DFT results

rock-salt yttrium antimonide
functional: RPA on RPBE's orbitals, for r2SCAN+rVV10's lowest face
surface energy by the RPA: 0.72 J/m²